Simulation summary

La2 Rh4 Si3 Ti1 in P-4m2, #115 by DFT-r2SCAN => cell volume V (Z = 1) 179.0 Å³, volume per atom 17.90 Å³
Pd1 Si2 Ti2 in P4/mbm, #127 by MACE-MPA-0 (machine-learned potential) => cell volume V 148.5 Å³, number of atoms in the cell 10